Computed values

We ran r2SCAN on Sc2ZrB6 (P6/mmm) and found that its resistivity × MFP, worst axis is 19.0 ×10⁻¹⁶ Ω m².
When Cu7Ag (Fm-3m) is calculated with r2SCAN, the Raman scattering efficiency of the most intense mode is 0 ×10⁻⁹ per cm per sr and the total Raman scattering efficiency is 0 ×10⁻⁹ per cm per sr.
When NdBiO4 (P2/c) is calculated with r2SCAN shifted to the HSE06 gap, the n (E ∥ b, λ = 589 nm) is 2.40, the refractive index approximately perpendicular to (001) at a wavelength of 589 nm is 2.42 and the index of refraction at 5° to the a-axis for a wavelength of 589 nm is 2.45.
We ran r2SCAN with HSE06 band edges on interstitial nitrogen (N_i) in BaZrN2 (P4/nmm) (remark: further charges may be stable) and found that its number of singly occupied orbitals in the +2 charge state is 1, its number of singly occupied orbitals in the +1 charge state is 2, its number of singly occupied orbitals in the 0 charge state is 1 and its number of singly occupied orbitals in the -1 charge state is 0.00.
When Ba2SrAl2Ge2 (Immm) is calculated with r2SCAN, the CIE L* is 71, the CIELAB a* is 1, the b* (CIELAB color) is -2 and the C*_ab is 2.
When beta-BiNbO4 is calculated with r2SCAN, the C24 is 6.7 GPa, the C25 is 1.3 GPa, the C26 is 1.2 GPa, the C34 is 0.7 GPa, the C35 is -2.9 GPa and the C36 is -7.8 GPa.
We ran r2SCAN on Sc5InAl4 (P4/mmm) and found that its bulk modulus B_0 is 80 GPa.
When a neutral O interstitial in YAl6 (P4/nbm) (28-atom cell, Al-rich) is calculated with HSE06 (remark: doubtful: it includes the strain energy of another functional's geometry), the defect formation energy is -3.36 eV.
When VO2F (P1) is calculated with r2SCAN shifted to the HSE06 gap, the refractive index at 589 nm in a direction 48° from the b axis is 1.94, the n(589 nm) at 34° from c is 2.26 and the index of refraction at 9° to the a-axis for a wavelength of 589 nm is 2.51.
When Ba6Sc2W3O18 (R-3m) is calculated with r2SCAN, the conduction-band effective mass is 2.00 m0.
We ran r2SCAN on zinc-blende CdS (under uniaxial strain of -1% in the [001] direction) and found that its wavenumber of the lowest-lying optical phonon at the Brillouin zone centre (negative if imaginary) is 226.7 1/cm, its average κ_L at 300 K is 15.20 W/(m K), its κ_lat ⊥ c at 300 K is 15.36 W/(m K), its phonon thermal conductivity along the c-axis at 300 K is 14.88 W/(m K) and its average κ_L at 300 K (isotopically pure) is 16.03 W/(m K). Experiment gives CdS (phase not stated) a thermal conductivity of 20 W/(m K) (along c, 300 K, impurities at least 1e16 cm-3). Experiment gives unstrained CdS (P63mc) a thermal conductivity of 0.2 W/(cm K), or 20 W/(m K) (300 K). Experiment gives unstrained CdS (greenockite, P63mc) a thermal conductivity of 14 W/(m K) (in the basal plane).
When amorphous Hf78Ba22 oxide is calculated with r2SCAN+rVV10 (remark: a learned potential made the glass), the optical dielectric constant is 3.98 and the static permittivity ε_s is 17.2.
We ran r2SCAN with HSE06 band edges on Mg on Bi's site in Bi6MgO8(SO4)2 (C2) (site 4c at 0.02 0 0.69) (remark: further charges may be stable) and found that its PL FWHM (300 K, electron capture, initial charge 0) is 0.67 eV.
When TaRhGe (F-43m) is calculated with r2SCAN (remark: signs depend on the cell's orientation), the piezoelectric coefficient e14 is 0.03 C m⁻².
When Cu3Cr8SnS16 (R3m) (600 K) is calculated with r2SCAN, the force from third-order IFCs as % of that from second-order IFCs at classical thermal displacements is 24, the percentage contribution of four-phonon processes to the scattering of heat-carrying phonons is 9 and the percentage contribution of tunneling to thermal conductivity is 7.
We ran r2SCAN+rVV10 on amorphous Ta2O5–ZrO2 (42.9 mol% Ta2O5, 57.1 mol% ZrO2) (remark: a learned potential made the glass) and found that its density is 6.821 g/cm^3, its E-modulus is 110.434 GPa, its mean coordination of the cations is 6.006, its mean bond length ⟨d⟩ is 2.039 Å and its ΔE_f is -3.261 eV per atom.
When SrNiPdGa2 (I-4m2) is calculated with r2SCAN, the principal component of the electric field gradient at the strontium site is -4.20 ×10²¹ V/m², the asymmetry parameter η of the Sr EFG tensor is 0.00, the magnitude of C_Q(Sr) is 30.9 MHz, the highest Sr NQR frequency is 5.16 MHz, the principal component of the electric field gradient at the nickel site is -1.30 ×10²¹ V/m² and the asymmetry parameter η of the Ni EFG tensor is 0.00.
When Au3SnSb2 (Fmmm) is calculated with r2SCAN+SOC, the DOS within ~0.4 eV of E_F is 0.446 states/eV per atom.
When Al2SnTe (I-42d) is calculated with r2SCAN+rVV10, the average on-site IFC (Al) is 116 N/m, the average on-site IFC (Sn) is 148 N/m and the average on-site IFC (Te) is 104 N/m.
When Li2NiO2 (P-3m1) (spins parallel) is calculated with LDA, the largest local spin magnetic moment μ_spin is 1.466 μB.
We ran PBEsol on a neutral germanium antisite on the tin site (Ge_Sn) in SnGe6 (P-1) (periodic cell with 28 atoms) and found that its computed HOMO-LUMO gap is 0.000 eV.
We ran r2SCAN on the (001) face of TmZrGa4 (I-4m2) (remark: on the Tm side of (001), next to Ga and Tm) and found that its r2SCAN N2* dissociation barrier is 0.49 eV and its r2SCAN dissociative adsorption energy of N2 (adjacent fragments) is -2.40 eV.
When Ni4Zn8In (I4/mmm) is calculated with r2SCAN, the occupation n_3d per Ni atom is 9.1, the occupied Ni 3d band centre relative to E_F is -1.83 eV, the occupation n_3d per Zn atom is 10, the occupied Zn 3d band centre relative to E_F is -7.62 eV, the occupation n_5s per In atom is 1.6 and the occupied In 5s band centre relative to E_F is -5.98 eV.
When LaPt2Ga5 (Immm) is calculated with r2SCAN, the modulus of rigidity (G) is 44.9 GPa, the E-modulus is 118 GPa, the Poisson's coefficient ν is 0.31, the density is 9.78 g/cm^3, the bulk modulus (K) is 106 GPa and the universal elastic anisotropy index is 0.21.
When Ca2VWO6 (P21/c) is calculated with r2SCAN+U, the modulus of rigidity (G) is 87.1 GPa, the E-modulus is 221 GPa, the Poisson's coefficient ν is 0.27, the density is 5.85 g/cm^3, the bulk modulus (K) is 158 GPa and the universal elastic anisotropy index is 0.19.
When Mo2Te3Se (P3m1) is calculated with r2SCAN+rVV10 and r2SCAN, the position of the strongest infrared absorption band is 241 1/cm, the intensity of the strongest IR band is 281 km/mol, the total IR intensity is 490 km/mol and the highest polar longitudinal optical phonon frequency is 319 1/cm.
When a strontium antisite on the lithium site (Sr_Li) in LiSr2(CN2)Br3 (Fd-3m) (optimal growth conditions for forming the defect) is calculated with r2SCAN with HSE06 band edges (remark: further charges may be stable), the formation energy ΔE_f with the Fermi level at the center of the bandgap is -0.65 eV.
We ran r2SCAN on Fe13Co2 (C2/m) and found that its minimum Fe–Co interatomic distance is 2.45 Å and its first-neighbor distance r(Fe–Fe) is 2.45 Å.
When MgHfZn4 (P6/mmm) is calculated with r2SCAN, the Fermi-level density of states is 0.27 per eV per atom.
When Sn3I4Br2 (Fdd2) is calculated with r2SCAN+rVV10, the volume is 39.4 Å^3/atom.
We ran r2SCANh on Ni5Ti3O12 (R3) and found that its volume is 9.7 Å^3/atom.
When a magnesium-site vacancy (V_Mg) in Ca5MgTe6 (C2/m) (optimal growth conditions for forming the defect) is calculated with r2SCAN+rVV10 with HSE06 band edges, the formation energy (charge +2, Fermi level at VBM) is 1.88 eV, the formation energy (charge -1, Fermi level at VBM) is 2.24 eV and the formation energy (charge -2, Fermi level at VBM) is 2.64 eV.